{"formula": "copper germanium telluride (Cu2GeTe3)", "sg": "Cm, #8", "xc": "r²SCAN-L", "remark": "doubtful: the average over energy may be far from the value at the Fermi level itself, and can even change the other way", "mean density of states in a window of roughly ±0.4 eV centred on E_F [states/eV per atom]": 0.228}